DFT results

At the DFT (r2SCAN) level, Pu2ClF4 [R-3m] shows an energy above hull of 0.0 meV/atom, a cohesive energy of 5.33 eV/atom, a states at Fermi level of 1.09 per eV per atom, an unenhanced Sommerfeld coefficient of 18.06 mJ/(mol K²), a density of 8.64 g/cm³ and a formation energy with spin-orbit coupling of -3.642 eV/atom.
According to DFT (r2SCAN), Ba2Pd3PtAs4 [P-4m2] has an energy above hull of 48 meV/atom, a cohesive energy of 4.18 eV/atom, a states at Fermi level of 0.56 per eV per atom, an unenhanced Sommerfeld coefficient of 13.1 mJ/(mol K²), a density of 8.54 g/cm³ and a formation energy with spin-orbit coupling of -0.821 eV/atom.
At the DFT (r2SCAN) level, Ca2CuNiN2 [Pmmm] shows an energy above hull of 2 meV/atom, a cohesive energy of 4.42 eV/atom, a states at Fermi level of 0.22 per eV per atom, an unenhanced Sommerfeld coefficient of 3.18 mJ/(mol K²) and a density of 4.29 g/cm³.
According to DFT (r2SCAN), MgAg2In2 [P-3m1] has an energy above hull of 1 meV/atom, a cohesive energy of 2.58 eV/atom, a states at Fermi level of 0.20 per eV per atom, an unenhanced Sommerfeld coefficient of 2.30 mJ/(mol K²) and a density of 7.33 g/cm³.
At the DFT (r2SCAN) level, Sc3PdAl3Ge2 [P-62m] shows an energy above hull of 0.0 meV/atom, a cohesive energy of 4.70 eV/atom, a states at Fermi level of 0.42 per eV per atom, an unenhanced Sommerfeld coefficient of 9.00 mJ/(mol K²) and a density of 4.94 g/cm³.
According to DFT (r2SCAN), Y5CuZn4 [P4/mmm] has an energy above hull of 6 meV/atom, a cohesive energy of 3.39 eV/atom, a states at Fermi level of 0.87 per eV per atom, an unenhanced Sommerfeld coefficient of 20.5 mJ/(mol K²) and a density of 5.74 g/cm³.
According to DFT (r2SCAN), Ti4C2SbSe [P-6m2] has an energy above hull of 7 meV/atom, a cohesive energy of 5.87 eV/atom, a states at Fermi level of 0.45 per eV per atom, an unenhanced Sommerfeld coefficient of 8.48 mJ/(mol K²), a density of 6.09 g/cm³ and a formation energy with spin-orbit coupling of -0.993 eV/atom.
At the DFT (r2SCAN) level, Ca3Ga [P42/n] shows an energy above hull of 46 meV/atom, a cohesive energy of 2.55 eV/atom, a states at Fermi level of 0.54 per eV per atom, an unenhanced Sommerfeld coefficient of 5.12 mJ/(mol K²) and a density of 2.39 g/cm³.